Simulation summary

At the DFT (LDA) level, NaBi (space group P4/mmm) shows a unit cell volume of 53.24 Å³ and a number of atoms in the cell of 2.
According to DFT-r2SCAN, Sn3Si6C (space group Imm2) has a unit cell volume of 435.6 Å³ and a number of formula units Z of 2.